DFT results

We ran HSE06 on AlIn₅Sb₆ (P31m, no. 157) and found that its calculated smallest direct gap is 0.581 eV.

We ran HSE06 on margarosanite (Ca₂O₉PbSi₃) and found that its calculated least direct gap is 5.78 eV and its calculated band gap with spin-orbit coupling is 5.44 eV.

We ran r2SCAN on TlOsO4 (I41/a) and found that its states at the Fermi level per eV per atom of its element (Tl 6s) is 0.007, its states at the Fermi level per eV per atom of its element (Tl 6p) is 0.023, its states at the Fermi level per eV per atom of its element (Os 5d) is 0.18 and its states at the Fermi level per eV per atom of its element (O 2p) is 0.055.

We ran r2SCAN on HfFeCo2 (R-3m) and found that its nearest neighbours (Fe–Co) is 2.39 Å, its nearest neighbours (Hf–Co) is 2.79 Å and its nearest neighbours (Hf–Fe) is 2.83 Å.

When NiPt₂Sn₄ (C2/m, no. 12) is calculated with r2SCAN, the elastic constant (C11) is 208 GPa, the elastic constant (C12) is 65.8 GPa, the elastic constant (C13) is 65.4 GPa, the elastic constant (C22) is 109 GPa, the elastic constant (C23) is 90.9 GPa and the elastic constant (C33) is 137 GPa.

When Al₃GeLa₂ (P6̄m2, no. 187) is calculated with r2SCAN, the permittivity at 633 nm (ε1) is 3.3 and the permittivity at 633 nm (ε2) is 19.

When As₄Ga₂Sr₃ (C2/c, no. 15) is calculated with r2SCAN+rVV10, the mean electron mass is 0.39 m_e.

We ran PBEsol on Zr-site Y in MgNb₂O₈Zr (P2, no. 3) (1 in 4) and found that its net spin moment of the cell is 0.997 μB and its largest spin moment on one atom is 0.091 μB.